First-principles data

rVV10+U run on hafnium nitride bromide [P4/nmm, #129] finished: volume of the conventional unit cell = 117.5 Å³, number of atoms in the cell = 6